DFT-r2SCAN predicts that Al2Ca5Sb6 (Pbam, orthorhombic) has a conventional cell volume (Z = 2) of 762.8 Å³.
DFT-PBEsol predicts that Al6Co5Pd (C2/m, monoclinic) has a unit cell volume (Z = 2) of 282.4 Å³ and a volume per atom of 11.77 Å³.
DFT-r2SCAN gives KO (P-6m2) a cell volume (4 atoms) of 73.21 Å³.
DFT-r2SCAN gives VNiSi2 (Pnma) a cell volume (Z = 12) of 578.4 Å³ and a volume per atom of 12.05 Å³.
revPBE gives LiTaO3 (lithium tantalate) (C2/c, monoclinic) a unit cell volume (40 atoms) of 514.3 Å³.
r2SCAN+rVV10 gives Br8Ge2Sn3 (P3m1, trigonal) a unit cell volume of 423.8 Å³ and a number of formula units Z of 1.
r2SCAN+rVV10 gives Br6CsHgTl (P312, trigonal) a cell volume (Z = 1) of 355.7 Å³.
AM05 predicts that CaAl2Ga2 (P-3m1) has a unit cell volume (5 atoms) of 109.8 Å³.
PBE+D3(BJ) predicts that ZnSnN2 (zinc tin nitride) (P-6m2, hexagonal) has a volume of the unit cell of 59.47 Å³ and a number of atoms in the cell of 4.
DFT-r2SCAN gives NaMgBr3 (Pnma) a unit-cell volume of 517.6 Å³, a number of formula units Z of 4 and a volume per atom of 25.88 Å³.
DFT-PBE predicts that TiTaCo2Si2 (P21/m) has a volume of the unit cell (12 atoms) of 158.1 Å³.
DFT-PBEsol gives AlCoMn (I4mm, tetragonal) a unit cell volume of 69.56 Å³, a number of formula units Z of 2 and a volume per atom of 11.59 Å³.
SevenNet-l3i5 (machine-learned potential) predicts that SbGaF6 (R-3) has a cell volume (hexagonal axes, 24 atoms) of 375.9 Å³.
r2SCAN+U+rVV10 gives F2O3V2 (C2/m, monoclinic) a unit cell volume of 157.9 Å³, a number of atoms in the cell of 14 and a volume per atom of 11.28 Å³.
DFT-r2SCAN predicts that HfLi4Mg2N8Zr3 (R-3m, rhombohedral) has a unit cell volume (hexagonal axes, 108 atoms) of 1150 Å³.
LDA+SOC gives CsMg2NaP2 (P4mm, tetragonal) a unit cell volume of 152.2 Å³ and a number of formula units Z of 1.
HSEsol gives Cd2SnGeP4 (I-4) a volume of the unit cell of 372.6 Å³ and a number of atoms in the cell of 16.
DFT-r2SCAN predicts that AuBa3Sr3Zn2 (Imm2, orthorhombic) has a cell volume of 1426 Å³ and a number of atoms in the cell of 36.
DFT-PBEsol gives CaIn2 (P63/mmc) a unit cell volume of 157.2 Å³ and a number of formula units Z of 2.
MACE-MPA-0 (machine-learned potential) predicts that AgCuO4Y2 (P-6m2, hexagonal) has a unit cell volume of 132.4 Å³ and a number of formula units Z of 1.
DFT-r2SCAN gives F9GeNOTi (P2_13, cubic) a unit cell volume (52 atoms) of 727.5 Å³ and a volume per atom of 13.99 Å³.
DFT (LDA) gives CaSiSr (P4_2/mmc, tetragonal) a conventional cell volume of 190.4 Å³ and a number of atoms in the cell of 6.
DFT-r2SCAN gives hcp zinc a conventional cell volume of 28.66 Å³ and a number of atoms in the cell of 2.
GAM predicts that Al2As3In2P (R3m, rhombohedral) has a unit cell volume (hexagonal axes) of 629.2 Å³ and a number of formula units Z of 3.